Calculated properties

formula & symmetry & theory & result \\
\hline
rhombohedral Na$_{3}$Tl$_{3}$CdCl$_{8}$ & R$\bar{3}$m, #166 & r²SCAN+rVV10 & unit-cell volume (hexagonal axes, Z = 3) 1239 Å³ \\
tetragonal Mn$_{5}$PtAs$_{2}$ & P4/nmm, #129 & r²SCAN+rVV10 & cell volume 248.6 Å³; number of atoms in the cell 16; volume per atom 15.54 Å³ \\
orthorhombic Sc$_{7}$W$_{3}$O$_{20}$ & Cmmm, #65 & r²SCAN+U & volume of the unit cell 711.0 Å³; number of atoms in the cell 60 \\
trigonal MgZn$_{3}$O$_{4}$ & P3m1, #156 & DFT (LDA) & unit cell volume 91.62 Å³; number of atoms in the cell 8 \\